We ran r²SCAN on Au2Al with 2 of 16 Au atoms replaced by Cu and 2 of 8 Al atoms by In and found that its volume change on forming from the elements is -3.86 %, its heat of formation is -0.260 eV/atom and its energy above competing phases is 0.023 eV/atom.
When Ni13In9 with 5 of 13 Ni atoms replaced by Zn and 4 of 9 In atoms by Al is calculated with r²SCAN (remark: it fails the test of stability), the volume change on forming from the elements is -9.91 %, the heat of formation is -0.251 eV/atom and the energy above competing phases is 0.12 eV/atom.
When AuAl with Sn on 4 of 12 Al sites is calculated with r²SCAN, the volume change on forming from the elements is 1.75 %, the heat of formation is -0.284 eV/atom and the energy above competing phases is 0.050 eV/atom.
We ran r²SCAN on the PdGa IMC and found that its volume change on forming from the elements is -13.5 %, its heat of formation is -128.0 kJ/mol and its energy above competing phases is -20 kJ/mol.
We ran r²SCAN on Pd-substituted Au5Sn (8 of 20 Au sites) and found that its volume change on forming from the elements is -6.25 %, its heat of formation is -0.232 eV/atom and its energy above competing phases is 0.057 eV/atom.
We ran r²SCAN on Au5Sn with 2 of 20 Au atoms replaced by Zn and 1 of 4 Sn atoms by Sb (remark: it fails the test of stability) and found that its volume change on forming from the elements is 0.0985 %, its heat of formation is -0.0472 eV/atom and its energy above competing phases is 0.055 eV/atom.
We ran r²SCAN on the PtSb IMC and found that its volume change on forming from the elements is -10.9 %, its heat of formation is -82.8 kJ/mol, its energy above competing phases is 1.34 kJ/mol, its Young's modulus is 93.8 GPa, its bulk modulus is 137 GPa and its shear modulus is 34 GPa.
We ran r²SCAN on Au-substituted Cu5Sn4 (7 of 15 Cu sites) and found that its volume change on forming from the elements is -2.45 %, its heat of formation is -0.0893 eV/atom and its energy above competing phases is 0.034 eV/atom.